Simulation summary

1. Pd3AgGe in P-1: r²SCAN unit cell volume 1254 Å³, number of formula units Z 16
2. monoclinic Rb₄Ta₃SbO₁₂ in #5: r²SCAN unit cell volume (40 atoms) 666.8 Å³
3. orthorhombic CaHSI in #46: r²SCAN+rVV10 unit cell volume (Z = 4) 444.0 Å³
4. LaScP2 in P4/mmm: PET-MAD-S 1.6 (machine-learned potential) unit cell volume (4 atoms) 95.42 Å³
5. rhombohedral CTe₂ in #167: rVV10 unit cell volume (hexagonal axes) 2403 Å³, number of formula units Z 24
6. monoclinic Fe₂MoNi₂ in #12: EAM (force field) unit cell volume (10 atoms) 125.1 Å³
7. Zr4GeSi in I422: HSE unit cell volume 234.9 Å³, number of formula units Z 2, volume per atom 19.57 Å³
8. tetragonal Pb₂TiVO₆ in #107: r²SCAN+U unit cell volume (Z = 2) 269.8 Å³
9. orthorhombic LaNiIn₄ in #63: GGA-PBE unit cell volume (24 atoms) 563.5 Å³
10. tetragonal MgGa₂GeN₄ in #121: BEEF-vdW unit cell volume 191.7 Å³, number of formula units Z 2
11. cubic K₂NbBiO₆ in #225: SevenNet-l3i5 (machine-learned potential) unit cell volume 570.4 Å³, number of formula units Z 4
12. monoclinic HfZr₃Se₈ in #15: GGA-PBE unit cell volume 1176 Å³, number of formula units Z 4
13. monoclinic BePO₂N in #9: r²SCAN unit cell volume 203.6 Å³, number of atoms in the cell 20
14. triclinic Mg(ClO₄)₂·2H₂O in #2: HSE06+D3 unit cell volume 190.2 Å³, number of formula units Z 1, volume per atom 11.19 Å³
15. orthorhombic Nd₆N₃S₄Cl in #62: r²SCAN unit cell volume (Z = 4) 1261 Å³, volume per atom 22.52 Å³
16. Al2O3 in R-3: RPBE unit cell volume (hexagonal axes) 280.1 Å³, number of formula units Z 6